AgInSnS4 (Imma) | r²SCAN | electronic band gap at 300 K from the r2SCAN meta-GGA 0.70 eV